DFT results

Crystal; Space group; Case; Method; Result
orthorhombic PdSn; Pnma; [010] axis strained by +1.6%, remaining dimensions unchanged; WC; density of states within about 0.2 eV of the Fermi level 0.261 states/eV per atom
tetragonal CdNi2Al; P4/mmm; -; GGA-PBEsol; "density of states within about 0.2 eV of the Fermi level 0.539 states/eV per atom; mean Fermi velocity 5.261 10⁵ m/s; shear modulus (Hill average) 57.54 GPa; Young's modulus (Hill average) 152.9 GPa; elastic constant C11 193.9 GPa; elastic constant C12 123.4 GPa"
hexagonal CeOF (cerium oxyfluoride); P63/mmc; -; PBEsol+SOC; "density of states within about 0.2 eV of the Fermi level 2.360 states/eV per atom; largest spin moment on one atom 0.908 μB; largest orbital moment on one atom, in size 0.810 μB"
tetragonal Ti4NiAg; P4/mmm; -1% isotropic strain within the (110) plane; r2SCAN+rVV10; "density of states within about 0.2 eV of the Fermi level 0.630 states/eV per atom; energy relative to the unstrained cell 1.484 meV/atom; mean in-plane stress, positive in tension -1.710 GPa"
orthorhombic ordered Ge0.25Sn0.625Si0.125; Cmm2; +3% isotropic strain within the (001) plane; r²SCAN; "density of states within about 0.2 eV of the Fermi level 0.100 states/eV per atom; energy relative to the unstrained cell 13.61 meV/atom; mean in-plane stress, positive in tension 2.263 GPa"
orthorhombic ScGe2 (scandium digermanide); Cmcm; -1% isotropic strain within the (001) plane; AM05; density of states within about 0.2 eV of the Fermi level 0.395 states/eV per atom
Pt (platinum); -; [001] axis strained by +3%, remaining dimensions unchanged; HSE; "density of states within about 0.2 eV of the Fermi level 1.441 states/eV per atom; mean Fermi velocity 4.884 10⁵ m/s; energy relative to the unstrained cell 12.04 meV/atom; uniaxial stress, positive in tension 8.373 GPa"
tetragonal Ta2Se; P4/nmm; -1% isotropic strain within the (001) plane; vdW-DF; density of states within about 0.2 eV of the Fermi level 0.644 states/eV per atom
trigonal FeCoIn; P3m1; -; WC; "density of states within about 0.2 eV of the Fermi level 0.922 states/eV per atom; spin polarisation near the Fermi level -45.97 %; largest spin moment on one atom 2.657 μB"
trigonal SrLaPt2As2; P-3m1; -; r²SCAN; "density of states within about 0.2 eV of the Fermi level 0.235 states/eV per atom; Drude plasma energy (mean over directions) 3.645 eV; Drude plasma energy (in the basal plane) 4.447 eV; Drude plasma energy (along c) 0.545 eV; resistivity times mean free path, ρλ (mean over directions) 28.39 10⁻¹⁶ Ω m²; resistivity times mean free path, ρλ (in the basal plane) 19.06 10⁻¹⁶ Ω m²"
tetragonal Mg4CuGa; I422; -3% isotropic strain within the (100) plane; HSE; "density of states within about 0.2 eV of the Fermi level 0.336 states/eV per atom; mean in-plane stress, positive in tension -0.816 GPa"
cubic YReNi4; F-43m; -; LDA; "density of states within about 0.2 eV of the Fermi level 1.474 states/eV per atom; spin polarisation near the Fermi level 1.97 %; largest spin moment on one atom 1.005 μB"
hexagonal NiSn; P63/mmc; [0001] axis strained by +1.5%, remaining dimensions unchanged; HSE; "density of states within about 0.2 eV of the Fermi level 0.406 states/eV per atom; mean Fermi velocity 9.223 10⁵ m/s; energy relative to the unstrained cell 2.210 meV/atom; uniaxial stress, positive in tension 2.752 GPa"
cubic AlRu7; Fm-3m; -; SOGGA; density of states within about 0.2 eV of the Fermi level 1.124 states/eV per atom
tetragonal RePt8; I4/mmm; -; BEEF-vdW; density of states within about 0.2 eV of the Fermi level 1.379 states/eV per atom
RuZnGaAl; F-43m; -; GGA-PBEsol; "density of states within about 0.2 eV of the Fermi level 0.527 states/eV per atom; mean Fermi velocity 5.544 10⁵ m/s; Drude plasma energy (mean over directions) 6.021 eV; resistivity times mean free path, ρλ (mean over directions) 8.739 10⁻¹⁶ Ω m²"